When ZrRhPtPd (Pmmm) is calculated with DFT (PBEsol), the lowest optical phonon at the zone centre (negative if imaginary) is 132.8 cm⁻¹, the electron-phonon coupling constant λ is 0.279 and the electrons' mean free path at 300 K is 8.224 nm.

We ran MACE-MPA-0 (machine-learned potential) on In6Ga2N (Fm-3m) (on the lattice of Sc6Ga2N) and found that its bulk modulus is 115 GPa.